First-principles data

We ran r2SCAN+rVV10 with HSE06 band edges on an interstitial H atom (H$_\text{i}$) in BaSe$_2$ (C2/c, #15) (at the chemical potential limit most favorable to the defect) and found that its formation energy E$_f$ of the defect with charge +1 for a Fermi level at the top of the valence band is 0.70 eV, its formation energy E$_f$ of the defect with charge 0 for a Fermi level at the top of the valence band is 1.61 eV and its formation energy E$_f$ of the defect with charge -1 for a Fermi level at the top of the valence band is 2.20 eV.
We ran r2SCAN with HSE06 band edges on F on O's site in LiTa3O8 (C2/c) (site 8f at 0.15 0.05 0.06, in the growth that favours it most) (remark: further charges may be stable) and found that its formation energy E$_f$ of the defect with charge +1 for a Fermi level at the top of the valence band is -3.80 eV and its formation energy E$_f$ of the defect with charge 0 for a Fermi level at the top of the valence band is 0.81 eV.
We ran r2SCAN+rVV10 with HSE06 band edges on a Cl-on-S antisite (Cl$_\text{S}$) in InSb$_2$S$_4$Cl (C2/m, #12) (most favourable growth environment for this defect, position 4i, (x, y, z) = (0.29, 0, 0.65)) (remark: further charges may be stable) and found that its formation energy E$_f$ of the defect with charge +1 for a Fermi level at the top of the valence band is -1.16 eV and its formation energy E$_f$ of the defect with charge -1 for a Fermi level at the top of the valence band is 3.14 eV.
We ran r2SCAN with HSE06 band edges on interstitial Hf (Hf$_\text{i}$) in Ca$_2$Hf$_7$O$_{16}$ (R$\bar{3}$, #148) (at the chemical potential limit most favorable to the defect) and found that its formation energy E$_f$ of the defect with charge +4 for a Fermi level at the top of the valence band is -11.10 eV, its formation energy E$_f$ of the defect with charge +3 for a Fermi level at the top of the valence band is -7.66 eV, its formation energy E$_f$ of the defect with charge +2 for a Fermi level at the top of the valence band is -3.74 eV and its formation energy E$_f$ of the defect with charge +1 for a Fermi level at the top of the valence band is 0.57 eV.
We ran r2SCAN with HSE06 band edges on P on S's site in AgBS2 (R3c) (site 18b at 0.13 0.02 0.12, in the growth that favours it most) (remark: further charges may be stable) and found that its formation energy E$_f$ of the defect with charge 0 for a Fermi level at the top of the valence band is 2.05 eV and its formation energy E$_f$ of the defect with charge -1 for a Fermi level at the top of the valence band is 2.80 eV.
When a Ca-on-Zr antisite (Ca$_\text{Zr}$) in baghdadite (Ca$_3$ZrSi$_2$O$_9$) (at the chemical potential limit most favorable to the defect) is calculated with r2SCAN with HSE06 band edges, the formation energy E$_f$ of the defect with charge -1 for a Fermi level at the top of the valence band is 4.88 eV and the formation energy E$_f$ of the defect with charge -2 for a Fermi level at the top of the valence band is 6.81 eV.
When an As vacancy (V$_\text{As}$) in Sn$_2$As$_2$Te$_5$ (P$\bar{3}$m1, #164) (at the chemical potential limit most favorable to the defect) is calculated with r2SCAN+rVV10 with HSE06 band edges (remark: Its formation energy is below zero at every Fermi level, so either the crystal takes up this defect in bulk, or a competing phase that would limit it isn't listed), the formation energy E$_f$ of the defect with charge 0 for a Fermi level at the top of the valence band is -0.31 eV, the formation energy E$_f$ of the defect with charge -1 for a Fermi level at the top of the valence band is -0.31 eV, the formation energy E$_f$ of the defect with charge -2 for a Fermi level at the top of the valence band is -0.31 eV and the formation energy E$_f$ of the defect with charge -3 for a Fermi level at the top of the valence band is -0.30 eV.
When an O vacancy (V$_\text{O}$) in TiSn$_7$O$_{16}$ (Immm, #71) (8l Wyckoff site, x = 0, y = 0.19, z = 0.12, chemical potential limit most favouring the defect) is calculated with r2SCAN with HSE06 band edges, the formation energy E$_f$ of the defect with charge +2 for a Fermi level at the top of the valence band is -3.27 eV and the formation energy E$_f$ of the defect with charge 0 for a Fermi level at the top of the valence band is 1.74 eV.